First-principles data

formula & space group & method & formation energy [eV per atom] \\
\hline
CsNpTiS$_{4}$ & P-1, triclinic & r2SCAN+rVV10 & -1.79 \\
LiCuIn2Te3Se & Cm & HSE06 & -0.64 \\
ThAgSn$_{2}$ & I4/mmm, tetragonal & r2SCAN & -0.43 \\
Re$_{2}$OCl$_{8}$ & C2/m, monoclinic & r2SCAN+rVV10 & -0.97 \\
MgZn3STe3 & Amm2 & PBEsol & -0.51 \\
CaAg2Au8 & C2/m & r2SCAN & -0.24 \\
Ca$_{2}$NiO$_{4}$ & I4/mmm, tetragonal & r2SCAN+U & -2.21 \\
LaZn7Al5 & Imm2 & r2SCAN & -0.16 \\